| crystal | symmetry | method | result |
|---|---|---|---|
| hexagonal Cr₂As | No. 189 | DFT (r2SCAN) | ε2^inter(3 eV) 14; ε2^inter(5 eV) 8.9 |
| orthorhombic CuCoNiS₄ | No. 74 | optB88-vdW | density of states within about 0.4 eV of the Fermi energy 0.453 states/eV per atom |